CrPd₄ (space group #87) by PBEsol+DMFT (remark: not the ground state) → largest lasting moment of a d shell in the paramagnet 4.195 μB, largest instantaneous moment of a d shell 4.307 μB
α-silicon nitride, Siᵢ by r²SCAN with HSE06 band edges → transition level below conduction band (0/-1) 1.97 eV, transition level above valence band (-1/-2) 4.41 eV, transition level below conduction band (-1/-2) 1.72 eV, transition level above valence band (-2/-4) 6.11 eV
Ti4NbRu5 (space group P4/mmm), (110) surface, 6.5 Å film by r²SCAN+SOC → density of states within about 0.2 eV of the Fermi level 0.729 states/eV per atom
CuPbPr (space group #194), (0001)-oriented surface, outermost layer half a layer of Pr, subsurface CuPb by r²SCAN → work function 2.2 eV
Ga₂MgZr (space group #123) by r²SCAN → formation energy -0.5 eV per atom
Th3P4-type As₄Th₃ by r²SCAN+rVV10 → mean Bader charge (Th) 1.95 e, mean Bader charge (As) -1.46 e
β-yttrium disilicate (space group #12) by AM05 → calculated smallest direct gap 4.987 eV
Ta₅TiW₆ (space group #71) by r²SCAN → unscreened plasma energy of free electrons 7.00 eV, least unscreened plasma energy over polarisations 6.61 eV, lowest plasmon 23.92 eV, plasmonic quality −ε1/ε2 at 633 nm 0.15, sunlight absorbed by an opaque piece 35 %, daylight through a 10 nm film 29 %
BaSr2S3 (space group Immm), at 300 K by r²SCAN+rVV10 → frequency below which heat is carried (50%) 50 cm-1, frequency below which heat is carried (90%) 124 cm-1
cubic potassium manganese chloride by r²SCAN+U → mean spins with what they induce (Mn) 5 μB
IrPt₄ (space group #87), under uniaxial strain of +2% in the [110] direction, other dimensions fixed by MACE-MPA-0 (machine-learned potential) → lowest optical phonon at the zone centre (negative if imaginary) 78.90 cm⁻¹
B₂MgMnO₅ (space group #2), at a temperature of 600 K by r²SCAN+U → cubic forces at classical thermal displacements percent of harmonic 19, four phonon percent of heat carrying phonons scattering 19, tunnelling percent of conductivity 25
Ca10Bi4O3 (space group I4/mmm) by r²SCAN+rVV10 → mean interband ε2 from 800 to 2500 nm 10
Pd₃S₂ (space group #155), (112̄3)-oriented surface by r²SCAN → surface energy 0.7 J/m²
TcF6 (space group R-3), at 4 GPa by LDA → density of states within about 0.2 eV of the Fermi level 1.476 states/eV per atom
Ga₂InMg (space group #63) by r²SCAN → resistivity times mean free path along worst axis 20.3 ×10⁻¹⁶ Ω m²